Computed values

* ZrPt₆Cd in P4/mmm: r2SCAN avg. Bader vol. (Zr) 11.2 Å³, avg. Bader vol. (Pt) 17.4 Å³, avg. Bader vol. (Cd) 13.2 Å³
* Nb₃Mn₂Ru in P4/mmm: r2SCAN avg. Bader vol. (Nb) 13.9 Å³, avg. Bader vol. (Mn) 14.2 Å³, avg. Bader vol. (Ru) 18.3 Å³
* CePaSi₂O₈ in I4̄m2: r2SCAN avg. Bader vol. (Ce) 15.6 Å³, avg. Bader vol. (Pa) 15.2 Å³, avg. Bader vol. (Si) 2.9 Å³, avg. Bader vol. (O) 14.8 Å³
* Nb₆GaGe in Pm3̄: r2SCAN avg. Bader vol. (Nb) 16.7 Å³, avg. Bader vol. (Ga) 17.6 Å³, avg. Bader vol. (Ge) 19.1 Å³
* ZrCu2Al4 in P21/m: r2SCAN avg. Bader vol. (Zr) 15.8 Å³, avg. Bader vol. (Cu) 24.5 Å³, avg. Bader vol. (Al) 10.6 Å³
* MgPtGa₂ in Cmcm: r2SCAN avg. Bader vol. (Mg) 6.3 Å³, avg. Bader vol. (Pt) 27.4 Å³, avg. Bader vol. (Ga) 17.2 Å³
* BaVWO6 in C2: r2SCAN+U avg. Bader vol. (Ba) 25.5 Å³, avg. Bader vol. (V) 6.9 Å³, avg. Bader vol. (W) 8.7 Å³, avg. Bader vol. (O) 15.2 Å³
* C2H8Br3CdN in P21/c: r2SCAN+rVV10 avg. Bader vol. (N) 10.4 Å³, avg. Bader vol. (H) 5.6 Å³, avg. Bader vol. (Cd) 17.0 Å³, avg. Bader vol. (C) 9.6 Å³, avg. Bader vol. (Br) 37.1 Å³
* Y₄Pt₃Cu in Pm: r2SCAN avg. Bader vol. (Y) 15.8 Å³, avg. Bader vol. (Pt) 30.1 Å³, avg. Bader vol. (Cu) 22.6 Å³
* Na2Ni3O7 in P-1: r2SCAN+U avg. Bader vol. (Na) 8.7 Å³, avg. Bader vol. (Ni) 6.7 Å³, avg. Bader vol. (O) 13.0 Å³
* Y2Pd4P3 in I-4m2: r2SCAN avg. Bader vol. (Y) 15.1 Å³, avg. Bader vol. (Pd) 19.1 Å³, avg. Bader vol. (P) 17.3 Å³
* CaRhPd in Imma: r2SCAN avg. Bader vol. (Ca) 13.1 Å³, avg. Bader vol. (Rh) 20.9 Å³, avg. Bader vol. (Pd) 20.4 Å³
* SrSnOTe in Pnma: r2SCAN+rVV10 avg. Bader vol. (Sr) 18.7 Å³, avg. Bader vol. (Sn) 26.0 Å³, avg. Bader vol. (O) 16.0 Å³, avg. Bader vol. (Te) 42.6 Å³
* BaMgZn₂ in Pnma: r2SCAN avg. Bader vol. (Ba) 30.9 Å³, avg. Bader vol. (Mg) 12.3 Å³, avg. Bader vol. (Zn) 32.1 Å³
* ScAuGa₂ in P4/mmm: r2SCAN avg. Bader vol. (Sc) 10.9 Å³, avg. Bader vol. (Au) 23.7 Å³, avg. Bader vol. (Ga) 17.4 Å³
* Ca₃Zn₂Sb₄ in C2/m: r2SCAN+rVV10 avg. Bader vol. (Ca) 15.1 Å³, avg. Bader vol. (Zn) 17.7 Å³, avg. Bader vol. (Sb) 39.7 Å³
* Hf₂Ni₂Cu₃ in C2/m: r2SCAN avg. Bader vol. (Hf) 13.8 Å³, avg. Bader vol. (Ni) 14.4 Å³, avg. Bader vol. (Cu) 13.9 Å³
* MgNbZnIn in Pmmm: r2SCAN avg. Bader vol. (Mg) 5.9 Å³, avg. Bader vol. (Nb) 21.2 Å³, avg. Bader vol. (Zn) 19.9 Å³, avg. Bader vol. (In) 24.8 Å³
* LaNb₂Co₉ in R3̄m: r2SCAN avg. Bader vol. (La) 18.4 Å³, avg. Bader vol. (Nb) 14.9 Å³, avg. Bader vol. (Co) 12.8 Å³
* Tm3Rh3Ga8 in Immm: r2SCAN avg. Bader vol. (Tm) 15.6 Å³, avg. Bader vol. (Rh) 19.2 Å³, avg. Bader vol. (Ga) 17.4 Å³
* Sc2MnSi2 in C2/m: r2SCAN avg. Bader vol. (Sc) 11.8 Å³, avg. Bader vol. (Mn) 15.6 Å³, avg. Bader vol. (Si) 23.4 Å³
* Zr₅Co₂Au₂ in Cmce: r2SCAN avg. Bader vol. (Zr) 15.1 Å³, avg. Bader vol. (Co) 20.1 Å³, avg. Bader vol. (Au) 28.3 Å³
* Hf₂Co₂Pt in P4/mbm: r2SCAN avg. Bader vol. (Hf) 12.9 Å³, avg. Bader vol. (Co) 14.5 Å³, avg. Bader vol. (Pt) 22.5 Å³
* SrCu₄Si₂ in Cmmm: r2SCAN avg. Bader vol. (Sr) 17.0 Å³, avg. Bader vol. (Cu) 14.0 Å³, avg. Bader vol. (Si) 18.4 Å³
* NbV₆Sn₆ in P6/mmm: r2SCAN avg. Bader vol. (Nb) 18.1 Å³, avg. Bader vol. (V) 12.4 Å³, avg. Bader vol. (Sn) 23.8 Å³
* La₄NiGa₁₂ in Im3̄m: r2SCAN avg. Bader vol. (La) 21.6 Å³, avg. Bader vol. (Ni) 16.8 Å³, avg. Bader vol. (Ga) 20.4 Å³
* Y₂Ni₅Pt₅ in Pmmm: r2SCAN avg. Bader vol. (Y) 14.3 Å³, avg. Bader vol. (Ni) 12.9 Å³, avg. Bader vol. (Pt) 19.2 Å³
* Ca3GeS4 in Pmm2: r2SCAN avg. Bader vol. (Ca) 13.2 Å³, avg. Bader vol. (Ge) 18.6 Å³, avg. Bader vol. (S) 30.8 Å³
* CrIr₃ in P6₃/mmc: r2SCAN avg. Bader vol. (Cr) 8.7 Å³, avg. Bader vol. (Ir) 15.3 Å³
* Co₃Mn₃Nb₂O₁₆ in P1: r2SCAN+U avg. Bader vol. (Co) 7.1 Å³, avg. Bader vol. (Mn) 6.7 Å³, avg. Bader vol. (Nb) 9.2 Å³, avg. Bader vol. (O) 12.2 Å³
* B₃AsO₆ in C2/c: r2SCAN avg. Bader vol. (B) 1.4 Å³, avg. Bader vol. (As) 14.1 Å³, avg. Bader vol. (O) 14.0 Å³
* Mn₂AlSi in I4/mmm: r2SCAN avg. Bader vol. (Mn) 12.8 Å³, avg. Bader vol. (Al) 7.5 Å³, avg. Bader vol. (Si) 18.4 Å³